- Y4OsTe (Pnma): r²SCAN+rVV10 (remark: the magnetic order is undecided) max. atomic moment 0.07 μB, magnetization 0.03 T, magnitude of the spin polarization at the Fermi level 10 %
- CoNi3Pt2 (P-3m1): DFT-r2SCAN max. atomic moment 2.09 μB, magnetization 0.76 T, magnitude of the spin polarization at the Fermi level 62 %, energy change from FM to the most stable non-FM ordering 34 meV per magnetic atom